Computed values

crystal; symmetry; case; method; result
Ca-Pd-Al compound CaPdAl; Pbcm; (001) facet, outermost layer half a layer of Al, subsurface CaPd; r²SCAN; E_vac − EF 3.57 eV
Ge1 Ni1 O6 Y2; P2₁/c; -; r2SCAN+U; "rigidity modulus 90.9 GPa; Young's modulus E 236 GPa; Poisson's coefficient ν 0.30; mass density 6.15 g/cc; bulk modulus 193 GPa; universal anisotropy 0.18"